Simulation summary

Calculations on NaNd(SO4)2 (P-1) with r2SCAN yield a bulk modulus of 66 GPa.
Calculations on RhF3 (R-3c, rhombohedral) with MS2 (remark: doubtful: it includes the strain energy of another functional's geometry) yield an energy of formation of -1.57 eV per atom. When RhF3 (R-3c) is measured, the formation enthalpy is -143.6 kcal/mol (298 K).
With r2SCAN, we obtain for Gd4Hf3O12 (P-1) an energy of formation of -3.80 eV per atom.
Calculations on Ge vacancy in Cd2GeSiAs4 (I-4) (in the growth that favours it most) with r2SCAN+rVV10 with HSE06 band edges (remark: further charges may be stable) yield a formation energy with Fermi level at valence band top (charge -4) of 5.74 eV.